| crystal | space group | functional | remark | result |
|---|---|---|---|---|
| SnHgCu$_2$S$_4$ | Pmn2$_1$, orthorhombic | HSE06 + spin-orbit coupling | - | Seebeck coefficient S of the undoped material at 600 K -480 uV/K; Seebeck coefficient S of the undoped material at 900 K -316 uV/K |
| Fe3Al2Si4 | Cmcm | r2SCAN + spin-orbit coupling | The undoped crystal's own electrons and holes change the coefficient by 10 μV/K or more up to 10²¹ per cm³ at 300 K, up to 10²¹ at 600 K and up to 10²¹ at 900 K, and the second set's often at heavier doping and lower temperature too. Those values hang on the overlap, and on giving electrons and holes the same relaxation time | Seebeck coefficient S of the undoped material at 300 K 0 uV/K; Seebeck coefficient S of the undoped material at 600 K 2 uV/K; Seebeck coefficient S of the undoped material at 900 K 5 uV/K |
| SnHgSe | P3m1, trigonal | HSE06 + spin-orbit coupling | - | S$_a$ (undoped, 300 K) -1 uV/K; S$_a$ (undoped, 600 K) 2 uV/K; S$_a$ (undoped, 900 K) 2 uV/K; S$_c$ (undoped, 300 K) -41 uV/K; S$_c$ (undoped, 600 K) -72 uV/K; S$_c$ (undoped, 900 K) -90 uV/K |
| beta-Sr$_2$GeN$_2$ | - | HSE06 + spin-orbit coupling | - | S$_c$ (undoped, 300 K) -1 uV/K |